DFT results

Compound, Symmetry, Case, Theory, Lattice volume expansion due to a single nitrogen interstitial [Å3], Change in total cell magnetisation on addition of one nitrogen atom [μ_B]
Ta3Ge, I-4, interstitial N, r2SCAN, 5.0, 0.00